Crystal, Symmetry, Method, Remark, Result
SrLaCoRuO6, Pc, r²SCAN+U, -, unit cell volume 246.8 Å³; number of formula units Z 2
Sr2ZrRuO6, P4/mmm, PET-OMat-S (machine-learned potential), -, unit cell volume 135.6 Å³; number of atoms in the cell 10
half-Heusler CuMgSn, -, r²SCAN+rVV10, -, unit cell volume 233.0 Å³; number of formula units Z 4
Mn2CuTa2O8, P-1, PBE+U, -, unit cell volume 164.5 Å³; number of atoms in the cell 13
gamma-N3Nb4, -, AM05, -, unit cell volume (Z = 2) 162.3 Å³
Au3Cr, #221, GGA-PBEsol, not the ground state, unit cell volume (4 atoms) 66.18 Å³
N2WZr, #156, GGA-PBE, -, unit cell volume (Z = 4) 179.2 Å³
Al2AsIn2PSb2, #38, r²SCAN, -, unit cell volume 447.9 Å³; number of formula units Z 2
CaMoN4Ti2, #194, r²SCAN, -, unit cell volume (Z = 2) 168.5 Å³; volume per atom 10.53 Å³
BiIn, #123, r²SCAN, -, unit cell volume 59.56 Å³; number of formula units Z 1
AcAu3Ba2Si3, #156, r²SCAN+rVV10, -, unit cell volume 236.0 Å³; number of formula units Z 1
matlockite-type BaFBr, P4/nmm, GGA-PBE, -, unit cell volume 156.4 Å³; number of atoms in the cell 6
Cl6Sr2V, #12, r²SCAN+U+rVV10, -, unit cell volume (Z = 2) 479.0 Å³; volume per atom 26.61 Å³
cubic lithium sulfide, -, GGA-PBE, -, unit cell volume (12 atoms) 185.8 Å³
strontium sulfite (SrSO3), #11, GGA-PBEsol, -, unit cell volume (10 atoms) 139.1 Å³
Bi2CoO5, #1, r²SCAN+U+rVV10, -, unit cell volume 411.8 Å³; number of atoms in the cell 32; volume per atom 12.87 Å³
B5BaKO9, #14, LDA, -, unit cell volume 752.6 Å³; number of atoms in the cell 64; volume per atom 11.76 Å³
AgAuInSn, #131, GGA-PBEsol, -, unit cell volume (8 atoms) 163.5 Å³; volume per atom 20.44 Å³
C5Ge2Si9, #160, r²SCAN, -, unit cell volume (hexagonal axes) 700.6 Å³; number of atoms in the cell 48
AuNiSb4, #123, PET-OMat-S (machine-learned potential), -, unit cell volume 147.5 Å³; number of atoms in the cell 6; volume per atom 24.59 Å³
CdHg3S2Te2, #160, GGA-PBEsol, -, unit cell volume (hexagonal axes) 711.9 Å³; number of formula units Z 3
BaO6SrZr2, #160, rigid-ion Morse (force field), doubtful, unit cell volume (hexagonal axes) 437.6 Å³; number of atoms in the cell 30
hafnium germanate (HfGeO4), #18, PET-OMat-S (machine-learned potential), -, unit cell volume (Z = 2) 131.8 Å³
Ca3Cr2MnO8, #4, PBE+U, -, unit cell volume (28 atoms) 338.2 Å³
AsHLiY, #187, GGA-PBE, -, unit cell volume (Z = 1) 58.32 Å³
Ag3Al3Cu2, #156, PET-MAD-S 1.6 (machine-learned potential), -, unit cell volume (8 atoms) 122.6 Å³
Po3ThTl2, #12, r²SCAN+rVV10, -, unit cell volume (Z = 4) 930.5 Å³
ReSeTe, P-6m2, PBE+D3(BJ), -, unit cell volume (Z = 2) 129.4 Å³
AgHgSI, Pmma, r²SCAN, -, unit cell volume 478.0 Å³; number of formula units Z 4
CuSO4·5H2O, #2, HSEsol, -, unit cell volume (42 atoms) 353.6 Å³
Cu4MnZn3, #166, r²SCAN, -, unit cell volume (hexagonal axes) 303.4 Å³; number of formula units Z 3
O4Se2TeZn3, #1, r²SCAN+rVV10, -, unit cell volume (Z = 7) 1198 Å³; volume per atom 17.12 Å³